PET-OMat-S (machine-learned potential) run on AlLa2Ni4Si3 [#115] finished: unit cell volume = 164.7 Å³, number of atoms in the cell = 10
PBEsol run on Al3Co2Fe7 [#71] finished: unit-cell volume (Z = 2) = 270.4 Å³
SevenNet-0 (machine-learned potential) run on GeO4Zr [#65] finished: unit cell volume = 138.0 Å³, number of formula units Z = 2
SevenNet-l3i5 (machine-learned potential) run on AlBa3NbO7 [#107] finished: conventional cell volume = 367.4 Å³, number of atoms in the cell = 24, volume per atom = 15.31 Å³
PBE run on CuS6 [#5] finished: cell volume V = 951.4 Å³, number of atoms in the cell = 28, volume per atom = 33.98 Å³
SevenNet-l3i5+D3(BJ) (machine-learned potential) run on KO3Ta [#221] finished: unit cell volume = 64.47 Å³, number of formula units Z = 1, volume per atom = 12.89 Å³
PBEsol run on Cs2SeSnTe3Zn [#8] finished: cell volume V (16 atoms) = 566.8 Å³
SevenNet-l3i5 (machine-learned potential) run on FeGeTe4Tl2 [#121] finished: volume of the unit cell (Z = 2) = 512.1 Å³
SCAN run on BiO3Ti [#221] finished: cell volume V (Z = 1) = 60.89 Å³
GFN1-xTB (tight binding) run on WMoS4 [R3m] (remark: doubtful: it relaxed to a cell whose proportions differ from the given one's by over 8%) finished: conventional cell volume (hexagonal axes, 18 atoms) = 308.7 Å³, volume per atom = 17.15 Å³
r2SCANh run on defect chalcopyrite Ga2HgS4 finished: unit cell volume = 319.2 Å³, number of atoms in the cell = 14, volume per atom = 22.80 Å³
r2SCAN run on AlAsCa2O6 [#225] finished: unit cell volume = 402.9 Å³, number of formula units Z = 4
r2SCAN run on ErBO3 [C2/c] finished: volume of the conventional unit cell = 634.8 Å³, number of formula units Z = 12
r2SCAN+U run on O6Ru2V [#7] finished: cell volume (18 atoms) = 183.6 Å³
revTPSS run on Al14Ca12O33 [#82] finished: conventional cell volume (Z = 2) = 1735 Å³
PET-MAD-S 1.6 (machine-learned potential) run on Al5As4P [#44] finished: cell volume = 448.6 Å³, number of formula units Z = 2, volume per atom = 22.43 Å³